Calculated properties

[PET-OMat-S (machine-learned potential)] Sr2PdWO6 (space group Fm-3m): conventional cell volume = 549.2 Å³, number of atoms in the cell = 40
[PBE] Rb3Eu2H7 (space group I4/mmm): conventional cell volume = 543.1 Å³, number of atoms in the cell = 24, volume per atom = 22.63 Å³
[r²SCAN] BaMnNiP2 (space group I-4m2): conventional cell volume (Z = 2) = 180.6 Å³
[optB86b-vdW] CaOsPtSi2 (space group I-4m2): conventional cell volume (10 atoms) = 169.5 Å³, volume per atom = 16.95 Å³
[r²SCAN] NiRhAs (space group P4/nmm): conventional cell volume (6 atoms) = 78.48 Å³, volume per atom = 13.08 Å³
[r2SCAN+D3(BJ)] VHf2SSe5 (space group Cm): conventional cell volume = 413.9 Å³, number of atoms in the cell = 18
[r²SCAN] CaSnN2 (space group Pna2_1): conventional cell volume = 263.8 Å³, number of formula units Z = 4
[r²SCAN] Sc8OsV7O32 (space group I-4): conventional cell volume = 1005 Å³, number of formula units Z = 2
[PBEsol] BeCdSn2As4 (space group I-4): conventional cell volume (Z = 2) = 395.9 Å³
[LDA] KIrS2 (space group R3m): conventional cell volume (hexagonal axes, Z = 3) = 229.1 Å³
[r²SCAN] Cu2Mg2O3 (space group Pm): conventional cell volume = 770.8 Å³, number of formula units Z = 11, volume per atom = 10.01 Å³
[r2SCAN+U] YCrO4F (space group P2_1/c): conventional cell volume = 367.1 Å³, number of formula units Z = 4, volume per atom = 13.11 Å³
[r2SCAN+rVV10] cuprite-type silver oxide: conventional cell volume = 105.7 Å³, number of atoms in the cell = 6
[r²SCAN] NaCuS4 (space group P2/m): conventional cell volume (6 atoms) = 113.0 Å³
[MACE-MPA-0 (machine-learned potential)] Cs2RbF3 (space group I4/mmm): conventional cell volume (12 atoms) = 320.5 Å³, volume per atom = 26.71 Å³
[N12] CuAuIn2Te4 (space group I-4): conventional cell volume = 502.8 Å³, number of atoms in the cell = 16
[r2SCAN+D3(BJ)] Sc2H2ClBr3 (space group P3m1): conventional cell volume (Z = 1) = 148.9 Å³
[r²SCAN] Ca6Sb2ON (space group Fm-3m): conventional cell volume (40 atoms) = 892.0 Å³
[revPBE] GaVC2 (space group P63mc): conventional cell volume (8 atoms) = 100.8 Å³
[PBEsol] Sr3Au2Sn3Pb (space group Cm): conventional cell volume (18 atoms) = 509.8 Å³, volume per atom = 28.32 Å³
[MACE-MPA-0 (machine-learned potential)] Ti3Rh2Ag (space group P4/mmm): conventional cell volume = 94.52 Å³, number of formula units Z = 1
[PBEsol] silver gallium sulfide (space group Amm2): conventional cell volume = 691.8 Å³, number of formula units Z = 8
[r²SCAN] CuHf3S6 (space group P31m): conventional cell volume (Z = 1) = 207.1 Å³
[PBEsol] NaICl2 (space group R-3m): conventional cell volume (hexagonal axes, 12 atoms) = 354.5 Å³